First-principles data

Crystal	Symmetry	Case	Functional	Result
InNi	P6/mmm	-	BEEF-vdW	crystal density 7.97 g/cm^3; DOS at EF 0.51 per eV per atom
(110) zinc-blende Si₀.₅Ge₀.₅ surface	-	7.9-Å-thick slab passivated with hydrogen	DFT-r2SCAN	surface ionization potential 4.8 eV
Sr₃As₁₀P₄	P2₁/c	-	DFT-HSE06	computed bandgap 1.9 eV
BiCaRb	P4/nmm	-	DFT-PBE	volume 44 A^3/atom